Simulation summary

With mBEEF, we obtain for Zn2GeSiAs4 (I-4, No. 82) a volume of the unit cell of 353.7 Å³ and a number of formula units Z of 2.
With DFT-r2SCAN, we obtain for Mn4PN5 (C222) a conventional cell volume of 434.4 Å³ and a number of atoms in the cell of 40.